DFT results

* ThAgZn (P63/mmc), neutral Zn vacancy, Zn-rich: r2SCAN defect formation enthalpy ΔHf 1.27 eV